Computed values

At the r2SCAN level, SrMgAl2Ge2 in P-3m1 shows a CIE L* of 81, a redness (a*) of -1, a b* coordinate in CIELAB colour space of -2 and a CIELAB chroma of 2.
According to r2SCAN, Pd2AuIn2 in P4/mbm has a CIE L* of 81, a redness (a*) of 0.00, a b* coordinate in CIELAB colour space of 2 and a CIELAB chroma of 2.